Computed values

crystal & space group & case & functional & remark & net spin moment of the cell [μB] & largest spin moment on one atom [μB] \\
\hline
rhombohedral ordered In0.2Ga0.6Al0.2N & R3m, No. 160 & neutral v_N defect (site 3 of 5), 40-atom cell & PBEsol & doubtful & 0.250 & 0.015 \\